DFT results

cubic Sc3AgO [Pm-3m] by r2SCAN -> bare conduction-electron plasma energy E_p 1.79 eV, ħω of the lowest plasmon 7.33 eV, total solar absorptance of an opaque surface 51 %, light transmittance τ_v of a 10 nm layer 25 %, mean imaginary part of the interband dielectric function from 800 to 2500 nm 23
tetragonal manganese(IV) oxide [I4/m] by r2SCAN+U -> T_N 106 K, T_MF 158 K, magnon bandwidth 34 meV, largest spin-wave velocity 5.2 km s⁻¹; vs observed: Néel temperature 24.5 K (α, bulk)
monoclinic Y5Al4 [P2_1/c] by r2SCAN -> G-modulus 27.9 GPa, Young's modulus (Y) 72.2 GPa, Poisson's ratio 0.30, mass density 3.84 g/cc, bulk modulus 58.1 GPa, Ranganathan–Ostoja-Starzewski anisotropy index 0.67
rhombohedral PdPt2In4 [R-3m] by r2SCAN -> G-modulus 17.9 GPa, Young's modulus (Y) 50.7 GPa, Poisson's ratio 0.42, mass density 10.7 g/cc, bulk modulus 102 GPa, Ranganathan–Ostoja-Starzewski anisotropy index 5.4
Hf2Au/SiGe(001) interface by r2SCAN with HSE06 band edges (remark: this method failed its lab check) -> Schottky barrier to the conduction band 0.52 eV, Schottky barrier to the valence band 0.52 eV
rock-salt EuSe [Fm-3m] by PBE+D3 -> single-crystal elastic constant C33 136 GPa, single-crystal elastic constant C44 22.5 GPa, single-crystal elastic constant C66 22.5 GPa; vs observed: C44 22.8 GPa (cubic, 77 K)
orthorhombic Li2MgBrCl3 [Amm2] by r2SCAN -> mass density 2.597 g/cc, average nearest-neighbour interatomic distance 2.548 Å, lattice constant a 3.688 Å, b 10.64 Å, lattice parameter c 7.312 Å, average distance from Br to its 4 nearest neighbors 2.685 Å
monoclinic Zn11Ga17Al [Cm] by r2SCAN -> formation energy 0.1 eV per atom
orthorhombic Y5Pd4Si6 [Immm] by r2SCAN -> incompressibility 117 GPa
rhombohedral Mg4IrPd2 [R-3m] by r2SCAN -> Ir 5d PDOS at E_F (states/eV/Ir atom) 0.47, Pd 4d PDOS at E_F (states/eV/Pd atom) 0.093
wolframite-type manganese(II) molybdate, at 300 K by r2SCAN+U -> phonon frequency below which 50% of the heat is carried 81 cm⁻¹, phonon frequency below which 90% of the heat is carried 264 cm⁻¹
RbAlSi [P4/nmm] by r2SCAN -> hyperbolic bandwidth 0.32 eV, mean imaginary part of the interband dielectric function from 800 to 2500 nm 3.2